DFT results

Cu2Nb8O21 (space group C2/m, #12)
functional: r2SCAN
isochoric molar heat capacity at 50 K: 78 J/(mol K)
isochoric molar heat capacity at 100 K: 220 J/(mol K)
isochoric molar heat capacity at 200 K: 450 J/(mol K)
isochoric molar heat capacity at 298 K: 577 J/(mol K)
isochoric molar heat capacity at 600 K: 710 J/(mol K)
isochoric molar heat capacity at 1000 K: 750 J/(mol K)

PdPtAgAl (space group I4/mmm)
functional: PBEsol+DMFT
γel: 2.724 mJ/(mol K²)

Sr2Rh3CuGa4 (space group P-4m2)
functional: r2SCAN
energy above the convex hull: 68 meV per atom
cohesive energy (E_coh): 4.11 eV per atom
N(EF): 0.51 per eV per atom
bare Sommerfeld coefficient: 12.0 mJ/(mol K²)
volumetric mass density: 7.25 g/cm3

FGeSr (space group R-3m, #166)
functional: r2SCAN
entropy of lattice vibrations at 50 K: 9.0 J/(mol K)
entropy of lattice vibrations at 100 K: 31.5 J/(mol K)
entropy of lattice vibrations at 200 K: 70.8 J/(mol K)
entropy of lattice vibrations at 298 K: 97.8 J/(mol K)
entropy of lattice vibrations at 600 K: 148.5 J/(mol K)
entropy of lattice vibrations at 1000 K: 186.3 J/(mol K)